Calculated properties

Compound, Symmetry, System, Method, ⟨δ⟩ relative to Ir metal [mm/s]
Sc6IrGa2, Immm, 193Ir Mössbauer spectrum, DFT-r2SCAN, 1.75
V2Ni3Ir4, C2/m, 193Ir Mössbauer spectrum, DFT-r2SCAN, 1.08
ordered Ta0.5Nb0.5Ir3, P4/mmm, 193Ir Mössbauer effect, DFT-r2SCAN, 0.52
Cr4CoIr3, I4/mmm, 193Ir Mössbauer effect, DFT-r2SCAN, 1.35
Ir3Si2, P-3m1, 193Ir Mössbauer effect, DFT-r2SCAN, -0.46
MnRhIr6, P4/mmm, 193Ir Mössbauer effect, DFT-r2SCAN, 0.33